DFT results

Within r²SCAN, monoclinic Ir₃S₄ (C2/m) (remark: metallic, and in good metals electrons carry most of the heat) is found to have a Pugh's ratio B/G of 1.91, a speed of longitudinal sound waves of 5.50 km s⁻¹, a transverse elastic wave velocity vt of 3.05 km s⁻¹, a vm of 3.40 km s⁻¹, a TD of 401 K and a minimum lattice thermal conductivity of 1.0 W/(m·K). Within r2SCAN+rVV10, triclinic C₂₂H₃₀N₄O₆ (P1̄) is found to have a Pugh's ratio B/G of 2.63, a speed of longitudinal sound waves of 3.72 km s⁻¹, a transverse elastic wave velocity vt of 1.87 km s⁻¹, a vm of 2.10 km s⁻¹, a TD of 306 K and a minimum lattice thermal conductivity of 1.0 W/(m·K). orthorhombic Sc₃CSb (Cmmm) was studied in r²SCAN (remark: metallic, and in good metals electrons carry most of the heat), where its Pugh's ratio B/G equals 1.48, its speed of longitudinal sound waves equals 6.12 km s⁻¹, its transverse elastic wave velocity vt equals 3.64 km s⁻¹, its vm equals 4.03 km s⁻¹, its TD equals 451 K and its minimum lattice thermal conductivity equals 1.1 W/(m·K). Ga3AlN4 (P-43m) was studied in r²SCAN, where its Pugh's ratio B/G equals 1.72, its speed of longitudinal sound waves equals 8.08 km s⁻¹, its transverse elastic wave velocity vt equals 4.63 km s⁻¹, its vm equals 5.14 km s⁻¹, its TD equals 685 K and its minimum lattice thermal conductivity equals 1.9 W/(m·K). Within r2SCAN+rVV10, CsRbTl2Br8 (I-4) is found to have a Pugh's ratio B/G of 3.62, a speed of longitudinal sound waves of 1.97 km s⁻¹, a transverse elastic wave velocity vt of 0.89 km s⁻¹, a vm of 1.00 km s⁻¹, a TD of 88 K and a minimum lattice thermal conductivity of 0.18 W/(m·K). Within r²SCAN, ScHf3S6 (C2/m) (remark: metallic, and in good metals electrons carry most of the heat) is found to have a Pugh's ratio B/G of 1.54, a speed of longitudinal sound waves of 4.95 km s⁻¹, a transverse elastic wave velocity vt of 2.92 km s⁻¹, a vm of 3.23 km s⁻¹, a TD of 354 K and a minimum lattice thermal conductivity of 0.81 W/(m·K). Within r²SCAN, hexagonal Sc₃Ru₃Sn₂Si (P6̄2m) (remark: metallic, and in good metals electrons carry most of the heat) is found to have a Pugh's ratio B/G of 2.04, a speed of longitudinal sound waves of 5.46 km s⁻¹, a transverse elastic wave velocity vt of 2.97 km s⁻¹, a vm of 3.31 km s⁻¹, a TD of 380 K and a minimum lattice thermal conductivity of 0.94 W/(m·K). monoclinic Mg₈PtAg₂ (C2/m) was studied in r²SCAN (remark: metallic, and in good metals electrons carry most of the heat), where its Pugh's ratio B/G equals 2.08, its speed of longitudinal sound waves equals 4.36 km s⁻¹, its transverse elastic wave velocity vt equals 2.36 km s⁻¹, its vm equals 2.63 km s⁻¹, its TD equals 291 K and its minimum lattice thermal conductivity equals 0.70 W/(m·K). Within r2SCAN+U, orthorhombic Ca₄Mn₂O₇ (Cmce) is found to have a Pugh's ratio B/G of 1.89, a speed of longitudinal sound waves of 7.12 km s⁻¹, a transverse elastic wave velocity vt of 3.96 km s⁻¹, a vm of 4.41 km s⁻¹, a TD of 567 K and a minimum lattice thermal conductivity of 1.6 W/(m·K). Within r2SCAN+rVV10, simple cubic elemental bismuth (Pm3̄m) (remark: metallic, and in good metals electrons carry most of the heat) is found to have a Pugh's ratio B/G of 2.65, a speed of longitudinal sound waves of 2.81 km s⁻¹, a transverse elastic wave velocity vt of 1.41 km s⁻¹, a vm of 1.58 km s⁻¹, a TD of 146 K and a minimum lattice thermal conductivity of 0.30 W/(m·K). Experiment gives Bi (R-3m) a longitudinal speed of sound of 2.18 km/s (bulk (plate) velocity) and a transverse speed of sound of 1.1 km/s (293 K, isotropic solid). Experiment gives Bi (rhombohedral, R-3m) a Debye temperature of 120 K (calorimetric). Within r²SCAN, cubic YNi₄Au (F4̄3m) (remark: metallic, and in good metals electrons carry most of the heat) is found to have a Pugh's ratio B/G of 2.27, a speed of longitudinal sound waves of 4.94 km s⁻¹, a transverse elastic wave velocity vt of 2.60 km s⁻¹, a vm of 2.91 km s⁻¹, a TD of 361 K and a minimum lattice thermal conductivity of 0.98 W/(m·K). Within r2SCAN+U, trigonal Ni₁₅Ti₄O₂₄ (P3̄m1) is found to have a Pugh's ratio B/G of 2.40, a speed of longitudinal sound waves of 7.36 km s⁻¹, a transverse elastic wave velocity vt of 3.81 km s⁻¹, a vm of 4.27 km s⁻¹, a TD of 588 K and a minimum lattice thermal conductivity of 1.8 W/(m·K). Within r²SCAN, trigonal AlSnSbO₆ (P3̄1c) is found to have a Pugh's ratio B/G of 1.76, a speed of longitudinal sound waves of 7.73 km s⁻¹, a transverse elastic wave velocity vt of 4.40 km s⁻¹, a vm of 4.89 km s⁻¹, a TD of 662 K and a minimum lattice thermal conductivity of 1.9 W/(m·K). orthorhombic aluminum orthovanadate (AlVO₄) (Pnc2) was studied in r²SCAN, where its Pugh's ratio B/G equals 2.22, its speed of longitudinal sound waves equals 8.97 km s⁻¹, its transverse elastic wave velocity vt equals 4.76 km s⁻¹, its vm equals 5.32 km s⁻¹, its TD equals 756 K and its minimum lattice thermal conductivity equals 2.3 W/(m·K). tetragonal Sc₃Pd₁₂Sn (P4/mmm) was studied in r²SCAN (remark: metallic, and in good metals electrons carry most of the heat), where its Pugh's ratio B/G equals 2.74, its speed of longitudinal sound waves equals 4.88 km s⁻¹, its transverse elastic wave velocity vt equals 2.41 km s⁻¹, its vm equals 2.71 km s⁻¹, its TD equals 322 K and its minimum lattice thermal conductivity equals 0.86 W/(m·K). orthorhombic Ti₃MoGa₂ (Cmmm) was studied in r²SCAN (remark: metallic, and in good metals electrons carry most of the heat), where its Pugh's ratio B/G equals 2.04, its speed of longitudinal sound waves equals 6.05 km s⁻¹, its transverse elastic wave velocity vt equals 3.30 km s⁻¹, its vm equals 3.68 km s⁻¹, its TD equals 438 K and its minimum lattice thermal conductivity equals 1.1 W/(m·K).